tetragonal molybdenum chromium boride (MoCrB$_2$) [I4$_1$md] | DFT-PBE | cell volume: 150.9 Å³ | number of formula units Z: 4
CaPdF6 [P-31c] | DFT (r2SCAN) | cell volume: 225.4 Å³ | number of atoms in the cell: 16 | volume per atom: 14.09 Å³